Calculated properties

Fe₆RhGe (iron rhodium germanide) [P4/mmm]
functional: r2SCAN
redness minus yellowness (a* − b*): -3.1